Calculated properties

r2SCAN+U+rVV10 run on I4 Li1 Mn1 Rb1 [No. 82] finished: abs(m_spin) on Mn (SOC) = 4.56 μ_B
r2SCAN run on I1 Ir1 K1 O6 [No. 149] finished: abs(m_spin) on Ir (SOC) = 0.41 μ_B, net spin moment with SOC = 0.93 μB per formula unit